First-principles data

At the DFT-r2SCAN level, NbSbO4 [P-1] shows a mean Bader basin volume V_Bader of Nb of 9.5 Å3, a mean Bader basin volume V_Bader of Sb of 18.1 Å3 and a mean Bader basin volume V_Bader of O of 14.0 Å3.
According to r²SCAN+rVV10, the zinc sulfide (110) (F-43m)/silicon (110) (Fd-3m) interface, fit 2 (remark: this method missed its lab check) has a ΔEv (film relative to the substrate) of -1.56 eV and a ΔEc (film relative to the substrate) of 0.40 eV. Experiment gives the interface of Si with ZnS a valence band offset of 0.7 eV (in size, (111) face).
According to r²SCAN+rVV10, Al2Te5 [I4/m] has a computed lowest direct energy gap with spin–orbit effects of 1.58 eV.
At the r²SCAN+rVV10 level, Cs2Sn3Sb2S10 [P21/c] shows an energy above hull (E_hull) of 0.0 meV atom⁻¹, an E_coh of 3.55 eV per atom, a ρ of 4.01 g cm⁻³ and a formation energy with SOC of -0.704 eV per atom. When Cs2Sn3Sb2S10 (monoclinic) is measured, the density is 4.03 g/cm³ (X-ray).
At the r²SCAN+rVV10 level, LaGa2 (10-12) (P6/mmm) deposited on silver aluminum selenide (101) (I-42d) shows a shortest interatomic distance across the interface of 2.48 Å and an interfacial dipole shift of -1.68 eV.
According to r²SCAN+U, ZrMoO4 [I41/amd] has a computed energy band gap of 2.8 eV.
According to DFT-r2SCAN, AuCrGeSe3 [Cmcm] has an elastic tensor component C44 of 24.2 GPa, an elastic tensor component C55 of 29.4 GPa and an elastic tensor component C66 of 37.1 GPa.
According to DFT-r2SCAN, Mg7In2Ga [P3m1] has a mean Bader basin volume V_Bader of Mg of 8.9 Å3, a mean Bader basin volume V_Bader of In of 58.9 Å3 and a mean Bader basin volume V_Bader of Ga of 52.7 Å3.